Computed values

Compound; Symmetry; Theory; Result
orthorhombic In₂BSbAs₂; Imm2; SevenNet-l3i5 (machine-learned potential); "unit-cell volume 309.0 Å³; number of atoms in the cell 12"
chalcopyrite CuAlS2; I-42d; N12; "unit-cell volume 286.7 Å³; number of atoms in the cell 16"
Pt3NiV2Si2; Pm; DFT-PBE; "unit-cell volume 113.1 Å³; number of formula units Z 1"
trigonal InGa₃Sb₂As₂; P3m1; r²SCAN+D3(BJ); "unit-cell volume 214.4 Å³; number of atoms in the cell 8"
trigonal C₇H₈MnO₇; P3₂21; r²SCAN+rVV10; "unit-cell volume (Z = 3) 755.5 Å³; volume per atom 10.95 Å³"
monoclinic Mg₂ZnO₃; P2₁/m; RPBE; "unit-cell volume 121.1 Å³; number of atoms in the cell 12"
tetragonal BaSrHf₂O₆; P4/mmm; DFT-PBEsol; "unit-cell volume 141.1 Å³; number of atoms in the cell 10"
orthorhombic La₂CoRu; Amm2; DFT-r2SCAN; unit-cell volume (Z = 2) 198.4 Å³
monoclinic SnO₂; C2; DFT (LDA); "unit-cell volume 635.8 Å³; number of formula units Z 8"
monoclinic Na₂NiTiO₄; P2/m; r²SCAN+U; "unit-cell volume (8 atoms) 83.68 Å³; volume per atom 10.46 Å³"
tetragonal ScAlC; P4/nmm; DFT-r2SCAN; unit-cell volume (Z = 2) 85.02 Å³
monoclinic NbW₃S₃Se₅; Cm; GFN1-xTB (tight binding); "unit-cell volume 426.7 Å³; number of formula units Z 2"